Computed values

Calculations on MgIr₂Sn (P4/mmm) with DFT (r2SCAN) yield a convex hull distance ΔE_hull of 108 meV atom⁻¹, a crystal binding energy relative to isolated atoms of 5.08 eV/atom, a density of states at the Fermi level of 0.50 per eV per atom, a bare Sommerfeld coefficient of 4.72 mJ/(mol K²), a volumetric mass density of 13.83 g/cc and a formation energy E_f calculated with spin–orbit coupling (SOC) of -0.247 eV/atom.
With DFT (r2SCAN), we obtain for MgCuSn₂P₄ (I4̄) a convex hull distance ΔE_hull of 90 meV atom⁻¹, a crystal binding energy relative to isolated atoms of 3.40 eV/atom, a density of states at the Fermi level of 0.45 per eV per atom, a bare Sommerfeld coefficient of 8.40 mJ/(mol K²), a volumetric mass density of 4.05 g/cc and a formation energy E_f calculated with spin–orbit coupling (SOC) of -0.187 eV/atom.